Ti₄GaC₃ MAX phase by r2SCAN, harmonic → r2SCAN vibrational entropy at 298 K 133.6 J/(mol K), highest Γ-point phonon frequency without LO-TO splitting (r2SCAN) 700 1/cm, r2SCAN imaginary soft-mode frequency (most negative value, 0 if none) 0 1/cm, lowest zone-center optical phonon frequency from r2SCAN (imaginary modes shown as negative) 65 1/cm, avg. phonon freq. (DFT, r2SCAN) 391 1/cm, vibrational zero-point energy at the r²SCAN level 72.7 meV/atom
KCdZn₂(BO₃)₂F in P-31c by DFT (r2SCAN) → heat capacity Cv at 50 K 57 J/(mol K), heat capacity Cv at 100 K 122 J/(mol K), heat capacity Cv at 200 K 191 J/(mol K), heat capacity Cv at 298 K 230 J/(mol K), heat capacity Cv at 600 K 286 J/(mol K), heat capacity Cv at 1000 K 308 J/(mol K)
V5Fe4Ru in P4/mmm by DFT (r2SCAN) → formation energy relative to the convex hull 104 meV/atom, E_coh 4.94 eV per atom, Fermi-level density of states 0.99 per eV per atom, γ_bare 23.3 mJ/(mol K²), theoretical density 7.55 g/cm³
EuIrSi₃ in I4mm by DFT (r2SCAN) → formation energy relative to the convex hull 0.0 meV/atom, E_coh 5.43 eV per atom, Fermi-level density of states 0.45 per eV per atom, γ_bare 5.25 mJ/(mol K²), theoretical density 8.09 g/cm³, ΔHf (incl. SOC) -0.770 eV per atom
TiFeAl in Imma, double counting: fixed, bands: r2scan, kelvin: 600 by r2SCAN+DMFT at 600 K with a fixed double counting → relative DMFT spectral weight of the magnetic ions at the poorer gap edge (taken as 0 for no gap or a gap set by a wide band) 0.00 %, electronic heat capacity coefficient by DMFT 16.2 mJ/(mol K²)
Sr₅OSe₄ in I4 by r2SCAN+rVV10 → vibrational entropy S_vib at T = 50 K 51 J/(mol K), vibrational entropy S_vib at T = 100 K 150 J/(mol K), vibrational entropy S_vib at T = 200 K 296 J/(mol K), vibrational entropy S_vib at T = 298 K 389 J/(mol K), vibrational entropy S_vib at T = 600 K 560 J/(mol K), vibrational entropy S_vib at T = 1000 K 687 J/(mol K)
hafnium pentatelluride (HfTe₅) in Cmcm by r2SCAN+rVV10 → heat capacity Cv at 50 K 78.0 J/(mol K), heat capacity Cv at 100 K 122.4 J/(mol K), heat capacity Cv at 200 K 141.6 J/(mol K), heat capacity Cv at 298 K 145.8 J/(mol K), heat capacity Cv at 600 K 148.8 J/(mol K), heat capacity Cv at 1000 K 149.4 J/(mol K)
CaRu₂O₆ in P-31m by DFT (r2SCAN) → vibrational entropy S_vib at T = 50 K 9.9 J/(mol K), vibrational entropy S_vib at T = 100 K 37.8 J/(mol K), vibrational entropy S_vib at T = 200 K 104.4 J/(mol K), vibrational entropy S_vib at T = 298 K 164.7 J/(mol K), vibrational entropy S_vib at T = 600 K 297.9 J/(mol K), vibrational entropy S_vib at T = 1000 K 407.7 J/(mol K)
K₃TlMn₂Cl₉ in P-3m1 by r2SCAN+U+rVV10 → formation energy relative to the convex hull 79 meV/atom, Fermi-level density of states 0.08 per eV per atom, γ_bare 2.7 mJ/(mol K²), theoretical density 3.03 g/cm³, ΔHf (incl. SOC) -1.698 eV per atom
Sr₄Ta₂O₉ in P-3c1 by harmonic phonons in HSE06 (as a correction to r2SCAN's) → vibrational entropy at 298 K (HSE06) 351 J/(mol K), HSE06 harmonic constant-volume heat capacity CV at 298 K 300 J/(mol K), first phononic band gap edge ratio ω_top/ω_bottom from HSE06 (1 when there is no gap) 1.03, ω_max(Γ) (HSE06, no LO-TO splitting) 770 1/cm, largest imaginary phonon frequency (HSE06, given as negative, 0 if none) 0 1/cm, lowest zone-center optical phonon frequency (HSE06, imaginary shown as negative) 50 1/cm
NbNi₃ in Fmmm by DFT (PBEsol) → mean linear thermal expansivity at 300 K 8.874 ×10⁻⁶ K⁻¹, overall Grueneisen parameter (T = 300 K) 1.904, Cp at 300 K 95.16 J/(mol K), entropy (298.15 K) 114.28 J/(mol K)
ε-indium monoselenide (InSe) by r2SCAN+rVV10 → vibrational entropy S_vib at T = 50 K 14.4 J/(mol K), vibrational entropy S_vib at T = 100 K 34.4 J/(mol K), vibrational entropy S_vib at T = 200 K 63.2 J/(mol K), vibrational entropy S_vib at T = 298 K 82.0 J/(mol K), vibrational entropy S_vib at T = 600 K 116.0 J/(mol K), vibrational entropy S_vib at T = 1000 K 141.4 J/(mol K) [experimental value: InSe (rhombohedral, R3m): standard entropy 81.6 J/(mol K) (298 K)]
Ba2Cu4SnGe3 in P-4m2 by DFT (r2SCAN) → formation energy relative to the convex hull 83 meV/atom, E_coh 3.76 eV per atom, Fermi-level density of states 0.45 per eV per atom, γ_bare 10.6 mJ/(mol K²), theoretical density 6.92 g/cm³, ΔHf (incl. SOC) -0.306 eV per atom
Zr2Fe in I4/mmm by PBEsol+DMFT → coefficient of the T-linear term in the electronic heat capacity 17.427 mJ/(mol K²)
LaNi₂Si in R-3m by PBEsol+DMFT → coefficient of the T-linear term in the electronic heat capacity 7.696 mJ/(mol K²)
GaVO4 in Cmcm by r2SCAN, harmonic → ratio of upper to lower edge energy of the lowest-energy phonon gap with the r2SCAN meta-GGA (taken as 1 if gapless) 1.19, vibrational zero-point energy at the r²SCAN level 77.7 meV/atom, r2SCAN vibrational entropy at 298 K 100.2 J/(mol K)
Ga₄Bi₃Sb in P-43m by PET-OMAD-S (machine-learned potential) → mean linear thermal expansivity at 300 K 2.896 ×10⁻⁶ K⁻¹, overall Grueneisen parameter (T = 300 K) 0.280, Cp at 300 K 193.20 J/(mol K), entropy (298.15 K) 364.00 J/(mol K)
Zr₂TiC₂ in C2/m by DFT (r2SCAN) → formation energy relative to the convex hull 65 meV/atom, E_coh 7.08 eV per atom, Fermi-level density of states 0.35 per eV per atom, γ_bare 4.10 mJ/(mol K²), theoretical density 5.80 g/cm³
Nb₃Fe₃Ni₃InGa₂ in Imm2 by PBEsol+DMFT → coefficient of the T-linear term in the electronic heat capacity 73.01 mJ/(mol K²)
Hf₂SiP₃ in P-4m2 by DFT (r2SCAN) → formation energy relative to the convex hull 85 meV/atom, E_coh 5.52 eV per atom, Fermi-level density of states 0.25 per eV per atom, γ_bare 3.48 mJ/(mol K²), theoretical density 8.07 g/cm³, ΔHf (incl. SOC) -0.931 eV per atom
La₂Ta₂O₇F₂ in C2/m by DFT (r2SCAN) → vibrational entropy S_vib at T = 50 K 21 J/(mol K), vibrational entropy S_vib at T = 100 K 77 J/(mol K), vibrational entropy S_vib at T = 200 K 195 J/(mol K), vibrational entropy S_vib at T = 298 K 291 J/(mol K), vibrational entropy S_vib at T = 600 K 490 J/(mol K), vibrational entropy S_vib at T = 1000 K 649 J/(mol K)
Sc₂Co₅SnSi₂ in P4/mbm by DFT (r2SCAN) → formation energy relative to the convex hull 84 meV/atom, E_coh 4.85 eV per atom, Fermi-level density of states 0.33 per eV per atom, γ_bare 7.7 mJ/(mol K²), theoretical density 6.75 g/cm³, ΔHf (incl. SOC) -0.422 eV per atom
SrPt₃Si in C2/m by DFT (r2SCAN) → formation energy relative to the convex hull 77 meV/atom, E_coh 5.57 eV per atom, Fermi-level density of states 0.38 per eV per atom, γ_bare 4.40 mJ/(mol K²), theoretical density 12.63 g/cm³, ΔHf (incl. SOC) -0.828 eV per atom
Y3Co2Zn in P4/mmm by PBEsol+DMFT → coefficient of the T-linear term in the electronic heat capacity 18.084 mJ/(mol K²)
Mg3InGaO6 in R3m by DFT (r2SCAN) → vibrational entropy S_vib at T = 50 K 8 J/(mol K), vibrational entropy S_vib at T = 100 K 35 J/(mol K), vibrational entropy S_vib at T = 200 K 110 J/(mol K), vibrational entropy S_vib at T = 298 K 183 J/(mol K), vibrational entropy S_vib at T = 600 K 345 J/(mol K), vibrational entropy S_vib at T = 1000 K 478 J/(mol K)
Ni₅Ga₂Sn in I4/mmm by DFT (r2SCAN) → formation energy relative to the convex hull 65 meV/atom, E_coh 4.27 eV per atom, Fermi-level density of states 0.47 per eV per atom, γ_bare 8.96 mJ/(mol K²), theoretical density 9.34 g/cm³, ΔHf (incl. SOC) -0.243 eV per atom
KFe₂S₂ in I4/mmm by PBEsol+DMFT → coefficient of the T-linear term in the electronic heat capacity 5.635 mJ/(mol K²)
Hf₂Ti₂C₃ in C2/m by PBEsol+DMFT → coefficient of the T-linear term in the electronic heat capacity 6.615 mJ/(mol K²)
YZr₄N₆ in Cmcm by r2SCAN, quasi-harmonic to first order, at constant pressure, with the electrons' part, if any → constant-pressure heat capacity Cp at 300 K computed with the r2SCAN functional 216 J/(mol K)
Ba2Rh3IrO12 in R3m by DFT (r2SCAN) → formation energy relative to the convex hull 94 meV/atom, E_coh 4.73 eV per atom, Fermi-level density of states 0.43 per eV per atom, γ_bare 18.2 mJ/(mol K²), theoretical density 6.43 g/cm³, ΔHf (incl. SOC) -1.318 eV per atom
GaTi4Te8 in F-43m by r2SCAN+rVV10 → formation energy relative to the convex hull 13 meV/atom, E_coh 4.06 eV per atom, Fermi-level density of states 0.14 per eV per atom, γ_bare 4.3 mJ/(mol K²), theoretical density 5.99 g/cm³, ΔHf (incl. SOC) -0.765 eV per atom
Al₂TiBr₈ in Pnnm by r2SCAN+U+rVV10 → vibrational entropy S_vib at T = 50 K 91 J/(mol K), vibrational entropy S_vib at T = 100 K 200 J/(mol K), vibrational entropy S_vib at T = 200 K 350 J/(mol K), vibrational entropy S_vib at T = 298 K 449 J/(mol K), vibrational entropy S_vib at T = 600 K 634 J/(mol K), vibrational entropy S_vib at T = 1000 K 771 J/(mol K)